DFT results

| Crystal | Symmetry | System | Functional | Remark | Result | lab value |
|---|---|---|---|---|---|---|
| scheelite WCaO₄ | - | -1.5% axial strain in the [001] direction | SevenNet-l3i5 (machine-learned potential) | - | lowest zone-centre optic mode frequency (negative when imaginary) 71.51 cm⁻¹ | - |
| aluminum silicide (Al₃Si) | Pm3̄m | - | r²SCAN | - | DOS(EF) 0.36 per eV per atom | - |
| strontium scandium phosphide (Sr₃ScP₃) | P2₁/c | Tb on the Sr site (TbSr), at (0.31, 0.74, 0.79) on a 4e lattice site | HSE06 | further charges may be stable; 4f levels left out | trap level Et − Ev (+1/0) 2.00 eV; trap depth Ec − Et (+1/0) 0.34 eV | - |
| C₄H₁₂CuN₂O₆ | C2/c | - | r2SCAN+rVV10 | - | magnitude of e²qQ/h at the Cu site 63.7 MHz; highest nuclear quadrupole resonance frequency of copper 31.9 MHz | - |
| AlCdSbSe | Pca2₁ | (010) surface plane | r2SCAN+rVV10 | - | E_vac − E_VBM (semilocal DFT) 5.16 eV; surface electron affinity at the semilocal level 3.70 eV | - |
| strontium telluride (SrTe₃) | P4/mbm | - | GGA-PBEsol | - | transverse elastic wave velocity in the polycrystal 1.887 km s⁻¹; elastic Debye temperature θD 198.7 K | - |
| B₂Al₂P₃Sb | R3m | - | mBEEF | - | electronic density of states near the Fermi level (within about 0.2 eV) 0.164 states/eV per atom | - |
| GeVTe6 | C2/m | - | r2SCAN+rVV10 shifted to the HSE06 gap | - | n(0) 4.93; electronic contribution to the dielectric constant 24.3; refractive index at a wavelength of 589 nm 3.89; long-wavelength refractive-index anisotropy 2.285; refractive-index anisotropy at 589 nm 0.035; direct-transition absorption onset at α = 1 × 10⁴ cm⁻¹ 0.81 eV | - |
| potassium gallium telluride (KGaTe₂) | I4/mcm | - | GGA-PBEsol | - | elastic Debye temperature θD 169.9 K | - |
| BiCa₂Sr₂SbO | I4mm | at a temperature of 600 K | r2SCAN+rVV10 | - | κph ∥ a 2.0 W/(m·K); lattice thermal conductivity along [010] 2.0 W/(m·K); lattice thermal conductivity κl in the c direction 0.86 W/(m·K) | - |
| intermetallic CrCoRu₂ | P4/mmm | - | r²SCAN | - | shortest Co–Ru bond length 2.60 Å; shortest Cr–Ru bond length 2.60 Å | - |
| ordered Mg₀.₅Hg₀.₅Se | Pmn2₁ | - | r2SCAN+rVV10 | - | V/N 27.4 Å^3/atom | - |
| intermetallic Sr₆ZnBi₂ | P6̄2m | - | r2SCAN+rVV10 | - | net spin magnetisation including spin-orbit coupling 0.35 μB per formula unit | - |
| FePS | P2₁/c | - | r²SCAN | - | per-axis rms displacement of Fe atoms from equilibrium at 298 K 0.048 Å; per-axis rms displacement of P atoms from equilibrium at 298 K 0.057 Å; per-axis rms displacement of S atoms from equilibrium at 298 K 0.054 Å | - |
| InLaGeS₄ | P2₁ | - | r2SCAN + SOC | - | σ/τ in the direction of maximum conductivity at zero doping and T = 900 K 0.00026 ×10¹⁸ per Ω m s; intrinsic conductivity per relaxation time σ/τ at 900 K along the second most conductive axis 0.00017 ×10¹⁸ per Ω m s; undoped electrical conductivity normalised by relaxation time τ (third principal axis, 900 K) 0.00015 ×10¹⁸ per Ω m s | - |
| crystalline Ag3Cd on amorphous HfO2 with 4.5 O/nm² between them | - | - | r²SCAN | a learned potential made the glass; this method failed its lab check | effective work function (EWF) 5.393 eV | - |
| Hg₀.₉₇₁Sr₀.₀₂₉Se | F4̄3m | random-alloy phase | HSE06 | - | theoretical Eg (with SOC) 0.00 eV; theoretical Eg bowing factor -0.12 eV | - |
| barium aluminum selenide (BaAl₂Se₄) | Cccm | - | r2SCAN+rVV10 | - | shear modulus μ 19.5 GPa; Young's modulus (Y) 48.9 GPa; Poisson ratio 0.26; theoretical density 4.21 g/cm3; hydrostatic bulk modulus 32.5 GPa; universal anisotropy index A^U 0.38 | BaAl2Se4 (P4/nnc): density = 4.18 g/cm³ (directly measured density) |
| calcium nickel germanide (CaNiGe) | C2/m | - | r²SCAN | - | volume-normalized absorption cross section of a small nanosphere in water (400–700 nm) 24 μm²/μm³; volume-normalized absorption cross section of a small nanosphere in water (700–1350 nm) 6.6 μm²/μm³ | - |
| yttrium carbide (Y₄C₇) | P2₁/c | - | r²SCAN | - | thermal-conductivity-weighted median phonon mean free path at 300 K from r2SCAN BTE calculations 42.2 nm; four-phonon scattering fraction for heat-carrying modes at 300 K from the Boltzmann transport equation with r2SCAN 6.2 % | - |
| intermetallic MnCoNiZn | F4̄3m | - | MS-PBEl | - | electronic density of states near the Fermi level (within about 0.2 eV) 0.599 states/eV per atom; average Fermi velocity 2.877 10⁵ m/s; spin polarization near the Fermi level 9.45 %; maximum atom-resolved spin moment 3.196 Bohr magnetons | - |
| calcium cerium silver chloride (CaCeAg₂Cl₈) | P2/m | - | r2SCAN+rVV10 | - | ΔHf -1.85 eV atom⁻¹ | - |
| Na₂Ge₃P₃ | P1̄ | Ba on the Na site (BaNa) (12-fold site), substituted fraction x = 1/8 | r²SCAN | - | energy of substitution -0.35 eV | - |
| YScTi2V2Ir4 | C222 | -4.5% biaxial strain in the (001) plane | r2SCAN+SOC | - | electronic density of states near the Fermi level (within about 0.2 eV) 0.576 states/eV per atom | - |